Computed values

Crystal; Space group; Theory; Result
rhombohedral CsRb2BiF6; R3, No. 146; DFT-r2SCAN; "volume of the conventional unit cell (hexagonal axes) 686.2 Å³; number of formula units Z 3"
Sc3Rh2; P-3m1; DFT-PBEsol; "volume of the unit cell 95.02 Å³; number of atoms in the cell 5; volume per atom 19.00 Å³"
hexagonal Sc6CoBi2; P-62m, No. 189; r2SCAN+rVV10; "cell volume V 203.0 Å³; number of atoms in the cell 9"
orthorhombic Sr2Au3As; Imm2, No. 44; DFT-r2SCAN; unit cell volume (Z = 2) 301.1 Å³
tetragonal NaFeS2; P-4m2, No. 115; r2SCAN+rVV10; "cell volume V (Z = 1) 90.04 Å³; volume per atom 22.51 Å³"
orthorhombic AgGaSe2; -; DFT-r2SCAN; "volume of the conventional unit cell 399.2 Å³; number of formula units Z 4"
Li2AlPt3Pd6; C2/m; DFT-r2SCAN; "volume of the unit cell 345.0 Å³; number of atoms in the cell 24"
Ti4FeNi3; P4/mmm; DFT-PBEsol; "cell volume (Z = 1) 103.2 Å³; volume per atom 12.90 Å³"
monoclinic Ta2W3N5; Cm, No. 8; DFT-PBEsol; cell volume V (Z = 2) 206.3 Å³
orthorhombic In2TeS; Pmn21, No. 31; DFT-r2SCAN; "cell volume 240.4 Å³; number of formula units Z 2; volume per atom 30.05 Å³"
orthorhombic SrInAgSSe2; Cmcm, No. 63; DFT-PBEsol; volume of the unit cell (Z = 4) 551.5 Å³
tetragonal Li3Mn2NiP3; P4/nmm, No. 129; DFT-r2SCAN; "unit cell volume (18 atoms) 269.8 Å³; volume per atom 14.99 Å³"
monoclinic KVS2; C2/c, No. 15; r2SCAN+rVV10; "cell volume 811.8 Å³; number of atoms in the cell 32"
tetragonal NbWO5; I4mm, No. 107; DFT-PBE; "cell volume V 260.3 Å³; number of formula units Z 2"
monoclinic AgZn2GaO4; P2/m, No. 10; PET-OMat-S (machine-learned potential); unit cell volume (8 atoms) 94.48 Å³
orthorhombic La2Zn2Al; Cmmm, No. 65; DFT-r2SCAN; unit cell volume (10 atoms) 244.5 Å³
In2Al2SSe3; P3m1; r2SCAN+D3(BJ); "conventional cell volume 208.8 Å³; number of atoms in the cell 8"
monoclinic Zr2S3; C2/m, No. 12; SevenNet-l3i5 (machine-learned potential); "volume of the conventional unit cell 412.4 Å³; number of atoms in the cell 20; volume per atom 20.62 Å³"
monoclinic Ba6IrAu; C2, No. 5; DFT-r2SCAN; "cell volume V 842.6 Å³; number of formula units Z 2; volume per atom 52.66 Å³"
B11 ZrAg; P4/nmm; PET-OMAD-S (machine-learned potential); "conventional cell volume 77.43 Å³; number of formula units Z 2"
orthorhombic Nb2B3; Cmcm, No. 63; DFT-r2SCAN; "volume of the conventional unit cell 201.6 Å³; number of formula units Z 4"
orthorhombic PdPtSe4; Pca21, No. 29; DFT-r2SCAN; "unit cell volume 479.0 Å³; number of formula units Z 4"
trigonal SrSi2; P-3m1, No. 164; DFT-r2SCAN; "unit cell volume 70.44 Å³; number of atoms in the cell 3; volume per atom 23.48 Å³"
orthorhombic GaAlAsSb; Pmm2, No. 25; PET-OMat-S+D3(BJ) (machine-learned potential); "volume of the unit cell 103.3 Å³; number of formula units Z 1"